With HSE06 + SOC, we obtain for electron carriers in C₆H₈Cl₂N₂O₂Zn (Pc) (remark: The electrons are so heavy that they may hop rather than move in bands, which the calculation assumes) a thermopower at 600 K for a doping level of 1e+18 cm⁻³ of -753 μV K⁻¹, a thermopower at 600 K for a doping level of 1e+19 cm⁻³ of -554 μV K⁻¹, a thermopower at 600 K for a doping level of 1e+20 cm⁻³ of -356 μV K⁻¹ and a thermopower at 600 K for a doping level of 1e+21 cm⁻³ of -152 μV K⁻¹.
Calculations on Zr₂P (Pnma) with r2SCAN yield an imaginary part of the dielectric constant due to interband transitions at 3 eV of 13 and an imaginary part of the dielectric constant due to interband transitions at 5 eV of 10.
Calculations on TaPd₂Al (P4/mmm) with PET-OMat-S (machine-learned potential) yield an average volume per atom of 15.3 Å^3/atom.
Calculations on Ca₂Ag₄Al₅ (Immm) with r2SCAN yield an imaginary part of the dielectric constant due to interband transitions at 3 eV of 12 and an imaginary part of the dielectric constant due to interband transitions at 5 eV of 4.5.
With r2SCAN+U+rVV10, we obtain for K₂MnSnI₆ (R-3) a magnitude of m_s(Mn) with SOC of 4.61 μB.
With PBEsol, we obtain for Y₂Sc₆C (Fm-3m) (on the lattice of Y2Sc6O) a λ of 0.611 and a mean free path of electrons at 300 K of 1.707 nm.
Calculations on a (110) slab of BeGaAsTe (Pna2₁) with r2SCAN+rVV10 yield a VBM depth below vacuum of 5.40 eV.
Calculations on Sc₃AuZn₂ (P-3m1) with r2SCAN yield a shear modulus μ of 45.3 GPa, an elastic modulus of 117 GPa, a Poisson ratio of 0.29, a calculated density of 6.82 g/cm3, a hydrostatic bulk modulus of 93.0 GPa and a universal elastic anisotropy index of 1.3.